Computed values

Crystal	Space group	Theory	me* [m₀]
LiTaTeO6	R3	r²SCAN	0.65
monoclinic HgPSeS2	C2/m	LMBJ	0.30